Simulation summary

Formula  Symmetry  Functional  Result
Y$_{4}$AsP$_{2}$Se  P2/m  LDA  unit cell volume (Z = 1) 176.3 Å³
Ta$_{4}$C$_{3}$Si  P6$_{3}$/mmc  GGA-PBEsol  unit cell volume (16 atoms) 195.5 Å³
HfGeO$_{4}$  Pc  GGA-PBEsol  unit cell volume (12 atoms) 124.2 Å³
InAl$_{3}$SbAs$_{3}$  P3m1  PET-OMat-S (machine-learned potential)  unit cell volume 213.1 Å³; number of formula units Z 1
Na$_{6}$GaAs$_{3}$  P2$_{1}$/c  r2SCAN+rVV10  unit cell volume (Z = 4) 912.4 Å³; volume per atom 22.81 Å³
Sr3ScRhO6  R-3c  LDA  unit cell volume (hexagonal axes, 66 atoms) 847.4 Å³
InGa3PAs3  R3m  r²SCAN  unit cell volume (hexagonal axes) 564.0 Å³; number of formula units Z 3
NbVMoSi$_{2}$  Cmmm  HSE  unit cell volume (20 atoms) 284.5 Å³